Simulation summary

crystal	symmetry	system	method	result
FeN₂(100) surface	Pnnm	outermost layer N, subsurface Fe	r²SCAN	work function 5.2 eV
Br₆Ga₂Sn	R3	-	r2SCAN+rVV10 shifted to the HSE06 gap	refractive index at 589 nm (across c) 2.18; refractive index at 589 nm (along c) 2.24
CuMg30AlO32	P4/mmm	-	r²SCAN	electron density of states mass 0.37 m_e; effective density of conduction states at 300 K 5.7e+18 per cm³; distance to the next conduction band 2.41 eV; hole density of states mass 15 m_e; effective density of valence states at 300 K 1.4e+21 per cm³; distance to the next valence band 0.08 eV
Co₄CuMnSn₂	P4/mmm	1/1 SL	GGA-PBEsol	volume 13 Å³/atom